Calculated properties

With r2SCAN+rVV10, we obtain for Bi2Se3 on In2Se3-oct an E_b of 13.58 meV/Å² and an interface spacing of 3.335 Å.

Calculations on 1L-MoSeS/1L-MoS₂ with r2SCAN+rVV10 yield an E_b of 17.57 meV/Å², an interface spacing of 3.392 Å and an interface dipole energy of 0.006 eV.

Calculations on 1L-Ca(OH)₂/1L-SbI₃ with r2SCAN+rVV10 yield an E_b of 9.88 meV/Å², an interface spacing of 2.53 Å and an interface dipole energy of -0.108 eV.

With r2SCAN+rVV10, we obtain for 1L-WSeS/1L-HfSe₂ an E_b of 15.6 meV/Å², an interface spacing of 3.42 Å and an interface dipole energy of -0.0168 eV.

Calculations on 1L-AlOCl/1L-phosphorene with r2SCAN+rVV10 yield an E_b of 12.7 meV/Å², an interface spacing of 3.46 Å and an interface dipole energy of -0.130 eV.

With r2SCAN+rVV10, we obtain for 1L-ZrSe₃/1L-HfS₂ an E_b of 14.95 meV/Å², an interface spacing of 3.427 Å and an interface dipole energy of -0.096 eV.

With r2SCAN+rVV10, we obtain for Bi2Se3 on HfSSe an E_b of 13.7 meV/Å², an interface spacing of 3.43 Å and an interface dipole energy of -0.0265 eV.

With r2SCAN+rVV10, we obtain for 1L-WSTe/1L-Mo₀.₂₅W₀.₇₅Se₂ an E_b of 18.30 meV/Å², an interface spacing of 3.748 Å and an interface dipole energy of -0.112 eV.

With r2SCAN+rVV10, we obtain for 1L-In2Se3-oct/1L-MoS₂ an E_b of 15.43 meV/Å², an interface spacing of 3.409 Å and an interface dipole energy of 0.082 eV.

Calculations on 1L-CaFI/1L-Bi₂Se₃ with r2SCAN+rVV10 yield an E_b of 10.9 meV/Å², an interface spacing of 3.62 Å and an interface dipole energy of -0.0588 eV.

With r2SCAN+rVV10, we obtain for 1L-HfS₂/1L-PtTeSe an E_b of 14.3 meV/Å², an interface spacing of 3.34 Å and an interface dipole energy of 0.00624 eV.

Calculations on WSeS on WSe2 with r2SCAN+rVV10 yield an E_b of 17.6 meV/Å², an interface spacing of 3.47 Å and an interface dipole energy of 0.0477 eV.

With r2SCAN+rVV10, we obtain for 1L-WSi₂N₄/1L-PbBi₂Te₄ an E_b of 16.2 meV/Å², an interface spacing of 3.52 Å and an interface dipole energy of -0.140 eV.

With r2SCAN+rVV10, we obtain for 1L-MoSe₂/1L-MgAl₂Se₄ an E_b of 14.1 meV/Å², an interface spacing of 3.55 Å and an interface dipole energy of 0.102 eV.

Calculations on PtSSe on SnSb2Te4 with r2SCAN+rVV10 yield an E_b of 15.3 meV/Å², an interface spacing of 3.46 Å and an interface dipole energy of 0.158 eV.

With r2SCAN+rVV10, we obtain for 1L-TiNBr/1L-GaS an E_b of 11.5 meV/Å², an interface spacing of 3.48 Å and an interface dipole energy of -0.00721 eV.